[DFT-HSE06] GdI3 (R-3, No. 148): calculated band gap Eg = 3.7 eV
[WC] BaVI4 (P2/m, No. 10), spins up-up-down: net magnetization = 0.2 μ_B/atom
[DFT-r2SCAN] Cu2HgPbS4 (I-42m, No. 121), at 3 GPa: lowest q = 0 optical phonon frequency ν_opt (minus sign if imaginary) = 41.13 cm-1
[r2SCAN+rVV10] La3BiNSe (P21/m, No. 11): La-5d N(EF) per eV per La atom = 0.69, La-4f N(EF) per eV per La atom = 0.082, Bi-6s N(EF) per eV per Bi atom = 0.004, Bi-6p N(EF) per eV per Bi atom = 0.11, N-2p N(EF) per eV per N atom = 0.096, Se-4p N(EF) per eV per Se atom = 0.058
[DFT-r2SCAN] NbVAl2 (P4/mmm): average partial charge on niobium by Bader partitioning = -0.23 e, average partial charge on vanadium by Bader partitioning = 0.44 e, average partial charge on aluminum by Bader partitioning = -0.10 e
[DFT-PBEsol] Ca4N2HI (R-3m, No. 166): lowest q = 0 optical phonon frequency ν_opt (minus sign if imaginary) = 64.95 cm-1, ε∞ (isotropic average) = 5.724, isotropically averaged refractive index n(λ → ∞) = 2.392, Δn (ne − no) = -0.011
[r2SCAN+U] CoMn5(PO4)6 (P1, No. 1): V/N = 12 Å³ per atom
[GFN1-xTB (tight binding)] PbSi3Ge4 (Pm): lowest q = 0 optical phonon frequency ν_opt (minus sign if imaginary) = 30.44 cm-1
[DFT-r2SCAN] SrZnAl (Pnma, No. 62): DOS at the Fermi level = 0.59 per eV per atom
[r2SCAN+rVV10 shifted to the HSE06 gap] SrTeSe2 (Pm): calculated blueshift of the absorption onset from the bandgap = 0.08 eV, threshold energy for direct absorption of 10 per micrometer = 2.06 eV, direct absorption coefficient at 589 nm = 11 per μm, η_max of an ideal 0.5 μm thick solar cell (direct transitions only) = 29.6 %
[r2SCAN+rVV10] RbPbF3(12-32) slab (R3c, No. 161): specific surface energy = 0.3 J m-2
[r2SCAN with HSE06 band edges] SnGeO4 (I41md), Al on Ge's site, in the growth that favours it most (remark: further charges may be stable): defect formation energy ΔHD,q (q = 0, EF = EV) = 1.58 eV, defect formation energy ΔHD,q (q = -1, EF = EV) = 2.39 eV
[DFT-r2SCAN] Zr3NbMo4N8(112) slab (Pm, No. 6): specific surface energy = 1.9 J m-2
[r2SCAN+rVV10] C15H15NO (P21, No. 4): m*h,b = 9.2 m₀, hole effective mass at 13° from [101] = 12 m₀, hole effective mass at 2° from [10−1] = 22 m₀
[DFT-r2SCAN] SrLaON (P4/mmm): minimum lanthanum–nitrogen bond distance d_min = 2.61 Å, minimum strontium–oxygen bond distance d_min = 2.61 Å
[r2SCAN+rVV10] LaCu3O2(CO3) (P-1, No. 2): V/N = 12 Å³ per atom
[DFT-r2SCAN] chalcopyrite ZnSiN2: mh* (harmonic average over directions) = 1.182 m₀
[DFT-r2SCAN] EuZnGe (P63/mmc, No. 194): site-projected magnetic moment of Eu = 6.82 μ_B, site-projected magnetic moment of Ge = -0.06 μ_B
[DFT-r2SCAN] Pd2SnGe (P21/c): minimum palladium–germanium bond distance d_min = 2.51 Å, minimum palladium–tin bond distance d_min = 2.67 Å
[DFT-HSE06] FeSeBr7 (Pc, No. 7): calculated band gap Eg = 2.8 eV
[DFT-r2SCAN] Ca2PdGe2 (C2/m): E_form = -0.8 eV atom⁻¹
[r2SCAN with HSE06 band edges] TiO2-II (Pbcn, No. 60), aluminum replacing titanium (Al(Ti)): zero-phonon line for electron capture in charge state 0 = 3.50 eV, Franck–Condon shift for electron capture at charge 0 = 1.06 eV, mean phonon energy ħω for electron capture at q = 0 = 61 meV, lower-bound estimate of the Huang–Rhys parameter S for electron trapping in charge state 0 = 17.3, classical ΔEb for nonradiative electron capture at charge 0 = 1.41 eV, luminescence peak if a centre of charge 0 captures an electron radiatively = 2.44 eV
[DFT-r2SCAN] Y2Ta2GeSi (P4mm, No. 99): principal EFG component Vzz at the Ta site = 6.38 ×10²¹ V/m², η of the EFG at Ta = 0.21, absolute value of eQV_zz/h at the tantalum nucleus = 489 MHz, highest NQR transition frequency for Ta = 104 MHz, principal EFG component Vzz at the Ge site = 0.17 ×10²¹ V/m², η of the EFG at Ge = 0.00
[r2SCAN+rVV10 with dielectric-dependent hybrid r2SCAN band edges] tetragonal Ga2AsP(112) [zincblende (110)]/tetragonal ZnSiAs2(110), lattice match 2 (remark: not checked against measurements): valence band lineup (film measured from the substrate) = -0.06 eV, conduction band lineup (film measured from the substrate) = 0.01 eV
[DFT-r2SCAN] Sr6Ga5N (R-3c), (10-14) surface, ending in Sr over Sr and 2 Ga: mean in-plane tensile surface stress = 0.7 N/m
[r2SCAN+rVV10] Bi2In3S7 (Cmc21, No. 36): Bi-6s N(EF) per eV per Bi atom = 0.005, Bi-6p N(EF) per eV per Bi atom = 0.22, In-5s N(EF) per eV per In atom = 0.41, In-5p N(EF) per eV per In atom = 0.086, S-3p N(EF) per eV per S atom = 0.17
[r2SCAN with spin–orbit coupling] KY2CuS4 (Cmcm, No. 63), hole-type charge carriers (remark: The undoped crystal's own electrons and holes change the coefficient by 10 μV/K or more up to 10¹⁸ per cm³ at 900 K, and the second set's often at heavier doping and lower temperature too. Those values hang on the gap, and on giving electrons and holes the same relaxation time. r2SCAN usually makes a gap too narrow): thermopower at room temperature for a doping level of 1e+18 cm⁻³ = 541 μV/K, thermopower at room temperature for a doping level of 1e+19 cm⁻³ = 345 μV/K, thermopower at room temperature for a doping level of 1e+20 cm⁻³ = 165 μV/K, thermopower at room temperature for a doping level of 1e+21 cm⁻³ = 54 μV/K
[r2SCAN+rVV10] Rb2BiNpTe4 (P2/m): principal EFG component Vzz at the Bi site = 8.97 ×10²¹ V/m², η of the EFG at Bi = 0.59, absolute value of eQV_zz/h at the bismuth nucleus = 91.5 MHz, highest NQR transition frequency for Bi = 14.8 MHz
[r2SCAN+rVV10] CsBiHg2Br8 (P-1, No. 2): Cs 5p orbital occupancy per atom = 6.0, normalized first moment of the occupied Cs 5p projected density of states about the VBM = -6.84 eV, Bi 6s orbital occupancy per atom = 2.0, normalized first moment of the occupied Bi 6s projected density of states about the VBM = -9.41 eV, Bi 6p orbital occupancy per atom = 2.0, Hg 5d orbital occupancy per atom = 10
[r2SCAN with spin–orbit coupling] K2In2Sb2O (C2/m, No. 12): VB spin splitting = 0.00 meV, valence-band linear Rashba/Dresselhaus spin-splitting coefficient = 0.00 eV Å, CB spin splitting = 0.00 meV, spin-splitting strength α in the conduction band = 0.00 eV Å
[DFT-r2SCAN] Sc4Bi2O (I4/mmm, No. 139): principal EFG component Vzz at the Bi site = 7.04 ×10²¹ V/m², η of the EFG at Bi = 0.00, absolute value of eQV_zz/h at the bismuth nucleus = 71.8 MHz, highest NQR transition frequency for Bi = 12.0 MHz, principal EFG component Vzz at the O site = 3.13 ×10²¹ V/m², η of the EFG at O = 0.00
[r2SCAN+rVV10] SrLa4Se5 (I4/mmm, No. 139): mean interband ε″ (800–2500 nm) = 7.5